We ran PET-OMAD-S (machine-learned potential) on TiIrCo2Si4 [Pm] and found that its cell volume V is 98.39 Å³ and its number of atoms in the cell is 8.
When Au2In2SnBi [R3m] is calculated with DFT-PBEsol, the unit cell volume (hexagonal axes, Z = 3) is 448.8 Å³ and the volume per atom is 24.93 Å³.